| Formula | Space group | Functional | Result |
|---|---|---|---|
| PbVO₃ | P4mm | r²SCANh | total spin moment per formula unit 0.00 μB |
| nickel(III) oxide | R3̄c | PBE | magnetic moment per formula unit 0.00 μB |
| Y4SiS3 | I4/mmm | r2SCAN | total spin moment 0.00 μB/formula unit |
| ditellurium pentoxide | P1̄ | r²SCAN+D4 | magnetic moment 0.00 μB/formula unit |